Simulation summary

We ran r2SCAN on AlNTi2 (space group P63/mmc, no. 194) (spin-orbit: if heavy) and found that its ρ_ph(300 K) along the best-conducting direction (r2SCAN, SOC-corrected where applicable) is 15.91 μΩ·cm, its ratio of worst-direction to best-direction resistivity in r2SCAN, after any SOC correction is 1.51, its phonon contribution to the resistivity at 77 K from Ziman's formula with the r2SCAN functional and any spin-orbit coupling (SOC) correction is 0.95 μΩ·cm, its phonon-limited TCR at 300 K (r2SCAN, including any SOC correction) is 0.456 % per K, its Drude relaxation time at 300 K is 17.6 fs and its unscreened plasma frequency ω_p from the r²SCAN functional is 3.94 eV.
When AgClH2O (space group Pmma, no. 51) is calculated with PET-MAD-S 1.6 (machine-learned potential), the V/N is 14.2 A^3/atom.
We ran r2SCAN with HSE06 band edges on Li on Cd's site in Cd2ZnO3 (space group Imm2) (in the growth that favours it most) (remark: further charges may be stable) and found that its formation energy (E_F = E_g/2) is 1.35 eV.
When HfS3 (P21/m) is measured, the density is 5.7 g/cm³. When hafnium trisulfide (space group P21/m, no. 11) is calculated with rev-vdW-DF2, the crystal density is 5.60 g/cm3 and the energy relative to competing phases is -56 meV/atom.
When Eu2IrLiO6 (space group P21/c, no. 14) is calculated with HSE06, the computed E_g is 0.89 eV.
We ran r2SCAN on AlCu2S2Se (space group Cc, no. 9) and found that its avg. Bader charge (Cu) is 0.59 e, its avg. Bader charge (Al) is 2.27 e, its avg. Bader charge (Se) is -1.25 e and its avg. Bader charge (S) is -1.10 e.
We ran r2SCAN with HSE06 band edges on O replacing P in BaP10Si7 (space group P1, no. 1) (Wyckoff 1a (0.54, 0.17, 0.91), at the chemical potential limit that most favors the defect) and found that its defect formation energy ΔH_D,q (q = +1, E_F = E_V) is -0.15 eV, its defect formation energy ΔH_D,q (q = 0, E_F = E_V) is 1.20 eV and its defect formation energy ΔH_D,q (q = -1, E_F = E_V) is 3.33 eV.
When BaIn6Ir (121) (space group Immm, no. 71) is calculated with r2SCAN, the surface energy γ is 0.71 J/m².